orthorhombic PuAc2H8 (space group Immm)
functional: HSE06 hybrid DFT
remark: HSE06 closes the semilocal gap, though in our runs on magnetic salts it nearly always widened so narrow a gap, so its electrons may have settled in another state
calculated band-gap energy: 0.00 eV

wurtzite zinc monoxide (space group P63mc), gallium–vacancy defect pair (Ga_Zn–Va_Zn)
functional: HSE06 hybrid DFT
remark: shallow levels aren't counted
highest stable charge state: 1 e
lowest charge at which the defect is stable: -1 e

α-alane (aluminum trihydride)
functional: r2SCAN meta-GGA
magnetic moment: 0.00 μB per atom

tetragonal Y3As2O (space group P4/nmm), (210) surface plane
functional: r2SCAN meta-GGA
WF: 3.18 eV